Computed values

Calculations on BaCuTiH6 [F-43m] (on the lattice of SrCuTiH6) with PBEsol yield a total magnetic moment per atom of 0.12 μB per atom.
With r²SCAN, we obtain for L12 PtCo3 (-0.8% biaxial strain in the (110) plane) a total magnetic moment per atom of 1.55 μB per atom.
Calculations on Sc3OsC4 [Immm] with r²SCAN yield a total magnetic moment per atom of 0.00 μB per atom.
With r²SCAN, we obtain for Sr5Nb2O10 [C2] a total magnetic moment per atom of 0.00 μB per atom.